Calculated properties

Calculations on Pt3TeS2Se3 (space group P3m1, no. 156) with r²SCAN+D3(BJ) yield a unit-cell volume (9 atoms) of 188.1 Å³ and a volume per atom of 20.90 Å³.

With MS0, we obtain for Ga3BP4 (space group P-4m2, no. 115) a unit-cell volume (8 atoms) of 142.8 Å³.

With N12, we obtain for In6Se3S (space group Pm) a unit-cell volume of 261.4 Å³, a number of formula units Z of 1 and a volume per atom of 26.14 Å³.

Calculations on MgMn4O8 (space group R-3m, no. 166) with DFT-PBEsol yield a unit-cell volume (hexagonal axes, 39 atoms) of 402.2 Å³.

With DFT-r2SCAN, we obtain for SrCu2GaAl (space group Imm2, no. 44) a unit-cell volume of 190.9 Å³ and a number of formula units Z of 2.

With DFT-PBEsol, we obtain for ordered PtGe0.25Si0.75 (space group Pmc21, no. 26) a unit-cell volume (16 atoms) of 243.6 Å³.

Calculations on TaSi3C2Ge2 (space group P3m1, no. 156) with DFT-PBE yield a unit-cell volume of 121.1 Å³ and a number of formula units Z of 1.

Calculations on SnSi2O5 (space group C2, no. 5) with r²SCAN+rVV10 yield a unit-cell volume of 2178 Å³ and a number of atoms in the cell of 160.

With DFT-r2SCAN, we obtain for SrAuAs (space group P-6m2, no. 187) a unit-cell volume of 75.09 Å³ and a number of atoms in the cell of 3.

With DFT-r2SCAN, we obtain for AgMnCr4Se8 (space group F-43m, no. 216) a unit-cell volume of 1212 Å³, a number of atoms in the cell of 56 and a volume per atom of 21.64 Å³.

Calculations on MgFe2O4 (space group Imma, no. 74) with DFT-PBEsol yield a unit-cell volume of 283.9 Å³ and a number of atoms in the cell of 28.

With DFT-r2SCAN, we obtain for MgCdSSe (space group Pmc21, no. 26) a unit-cell volume of 205.4 Å³, a number of formula units Z of 2 and a volume per atom of 25.68 Å³.

Calculations on Rb2GeF4Br2 (space group I4/mmm, no. 139) with PET-MAD-S 1.6+D3(BJ) (machine-learned potential) yield a unit-cell volume (Z = 2) of 437.2 Å³.

Calculations on Ca2HgZnSe4 (space group R3m, no. 160) with PET-MAD-S 1.6 (machine-learned potential) yield a unit-cell volume (hexagonal axes) of 733.4 Å³ and a number of formula units Z of 3.

Calculations on ordered MgSe0.5S0.5 (space group Pnma, no. 62) with SCAN yield a unit-cell volume of 397.9 Å³ and a number of atoms in the cell of 16.

Calculations on hübnerite (MnWO4) with revPBE+D3 (remark: D3 may have made this false) yield a unit-cell volume (12 atoms) of 136.8 Å³.

Calculations on Sr2GdMoO6 (space group P21/c, no. 14) with DFT-HSE06 yield a unit-cell volume of 282.0 Å³ and a number of atoms in the cell of 20.

With DFT-r2SCAN, we obtain for Cd2Ti4N3 (space group P-3m1, no. 164) a unit-cell volume of 114.6 Å³ and a number of atoms in the cell of 9.

With DFT-r2SCAN, we obtain for Sn3Ge7Si2 (space group Cm, no. 8) a unit-cell volume of 602.6 Å³ and a number of formula units Z of 2.

Calculations on ordered Mg0.4Zn0.6S (space group I-4m2, no. 119) with PET-OMAD-S (machine-learned potential) yield a unit-cell volume of 410.1 Å³ and a number of atoms in the cell of 20.

With MACE-MPA-0 (machine-learned potential), we obtain for MgCdZn2S4 (space group Cm) a unit-cell volume of 358.4 Å³ and a number of formula units Z of 2.

With DFT-PBE, we obtain for Li4Sc2TaNbS8 (space group C2/m, no. 12) a unit-cell volume of 542.4 Å³, a number of formula units Z of 2 and a volume per atom of 16.95 Å³.

With DFT-r2SCAN, we obtain for AuAg3 (space group I4/mmm, no. 139) a unit-cell volume of 138.7 Å³ and a number of formula units Z of 2.

Calculations on CuSbTe (space group Pmn21) with r²SCAN+SOC yield a unit-cell volume of 145.1 Å³, a number of formula units Z of 2 and a volume per atom of 24.18 Å³.